Computed values

At the r²SCAN level, hexagonal La5Pb3P [P63/mcm] shows a volume-normalized absorption cross section of a small nanosphere in water (400–700 nm) of 15 μm²/μm³ and a volume-normalized absorption cross section of a small nanosphere in water (700–1350 nm) of 5.4 μm²/μm³.

At the r²SCAN level, trigonal ZrNb3Zn8 [P3m1] shows a mean atomic volume of 15.2 Å3/atom.